Computed values

r2SCAN run on GaBF4 (space group I-42m) finished: cell volume (Z = 2) = 184.0 Å³
LDA run on hexagonal WO₃ (space group P6₃) finished: volume of the unit cell = 91.53 Å³, number of atoms in the cell = 8
PET-OMat-S (machine-learned potential) run on monoclinic TaNb₂WMo₄ (space group P2/m) finished: volume of the unit cell = 133.3 Å³, number of atoms in the cell = 8
r2SCAN run on tetragonal BaIn₆Sn (space group P4/mmm) finished: unit cell volume = 242.2 Å³, number of atoms in the cell = 8